DFT results

At the r²SCAN level, 4H-SeZn (#186) (remark: signs depend on the cell's orientation) shows a Pockels coefficient (r33) of -2.76 pm/V, a Pockels coefficient (r13) of 1.32 pm/V and a Pockels coefficient (r51) of 1.30 pm/V.